{"formula": "Al4Cu2Ti3", "sg": "C2/m", "xc": "r2SCAN meta-GGA", "formation energy relative to the convex hull [meV atom⁻¹]": 48, "cohesive energy Ec [eV atom⁻¹]": 4.40, "density of states at the Fermi energy [per eV per atom]": 0.57, "γ_bare [mJ/(mol K²)]": 12.06, "mass per unit volume [g/cm3]": 4.67}
{"formula": "ScY15La4", "sg": "P4/mmm", "xc": "r2SCAN meta-GGA", "formation energy relative to the convex hull [meV atom⁻¹]": 36, "cohesive energy Ec [eV atom⁻¹]": 4.04, "density of states at the Fermi energy [per eV per atom]": 0.74, "γ_bare [mJ/(mol K²)]": 35.0, "mass per unit volume [g/cm3]": 4.71}
{"formula": "NiYGe2", "sg": "Cmcm", "case": "(010)-plane biaxial strain: +1%", "xc": "PBEsol+DMFT", "Sommerfeld coefficient γ [mJ/(mol K²)]": 4.292}
{"formula": "Sc11Ge10", "sg": "I4/mmm", "xc": "r2SCAN meta-GGA", "isochoric heat capacity CV at T = 50 K [J/(mol K)]": 128, "isochoric heat capacity CV at T = 100 K [J/(mol K)]": 319, "isochoric heat capacity CV at T = 200 K [J/(mol K)]": 454, "isochoric heat capacity CV at T = 298 K [J/(mol K)]": 491, "isochoric heat capacity CV at T = 600 K [J/(mol K)]": 514, "isochoric heat capacity CV at T = 1000 K [J/(mol K)]": 521}
{"formula": "Pt8Al21", "xc": "r2SCAN meta-GGA", "relative volume of formation [%]": -1.70, "enthalpy of formation [kJ/mol]": -2265, "energy above the convex hull of competing phases [kJ/mol]": -28.4, "modulus of elasticity [GPa]": 184, "K [GPa]": 146, "G [GPa]": 71}
{"formula": "Au7Cu5Y", "sg": "Imm2", "xc": "r2SCAN meta-GGA", "formation energy relative to the convex hull [meV atom⁻¹]": 6, "cohesive energy Ec [eV atom⁻¹]": 3.92, "density of states at the Fermi energy [per eV per atom]": 0.30, "γ_bare [mJ/(mol K²)]": 9.4, "mass per unit volume [g/cm3]": 14.14, "ΔEf with SOC [eV atom⁻¹]": -0.272}
{"formula": "DyLiO2", "sg": "Pnma", "xc": "r2SCAN meta-GGA", "50 K vibrational entropy [J/(mol K)]": 5.2, "100 K vibrational entropy [J/(mol K)]": 19.2, "200 K vibrational entropy [J/(mol K)]": 51.2, "298 K vibrational entropy [J/(mol K)]": 79.2, "600 K vibrational entropy [J/(mol K)]": 140.4, "1000 K vibrational entropy [J/(mol K)]": 189.2}
{"formula": "PtPd4MnAs", "sg": "P4/mmm", "xc": "r2SCAN meta-GGA", "formation energy relative to the convex hull [meV atom⁻¹]": 0.0, "cohesive energy Ec [eV atom⁻¹]": 4.49, "density of states at the Fermi energy [per eV per atom]": 0.26, "γ_bare [mJ/(mol K²)]": 4.34, "mass per unit volume [g/cm3]": 11.41, "ΔEf with SOC [eV atom⁻¹]": -0.448}